{"formula": "monoclinic GeSi2Se6", "sg": "C2/c", "xc": "derived from AMSET without the carriers' screening of phonons (r2SCAN's bands fitted to HSE06's, with spin-orbit coupling), and from the phonons' Boltzmann equation (r2SCAN+rVV10)", "peak figure of merit with holes at 600 K for the lattice scaled from 300 K": 0.254}
{"formula": "HgZn2Te3", "sg": "Cc", "xc": "derived from AMSET without the carriers' screening of phonons (r2SCAN's bands fitted to HSE06's, with spin-orbit coupling), and from the phonons' Boltzmann equation (r2SCAN)", "peak figure of merit with holes at 600 K for the lattice scaled from 300 K": 0.595}